Calculated properties

r²SCAN+rVV10 run on ordered InTe0.5Se0.5 (I4_1/amd, tetragonal) finished: energy above hull = 85 meV/atom, cohesive energy = 3.09 eV/atom, states at Fermi level = 0.45 per eV per atom, unenhanced Sommerfeld coefficient = 2.12 mJ/(mol K²), density = 6.63 g/cm³, formation energy with spin-orbit coupling = -0.456 eV/atom
PET-OMAD-S (machine-learned potential) run on sulvanite-type Cu3VTe4 finished: lowest optical phonon at the zone centre (negative if imaginary) = 51.97 cm⁻¹, mean linear thermal expansion coefficient at 300 K = 6.973 10⁻⁶/K, mean Grüneisen parameter at 300 K = 0.401, heat capacity at constant pressure at 300 K = 190.08 J/(mol K), entropy at 298.15 K = 312.40 J/(mol K)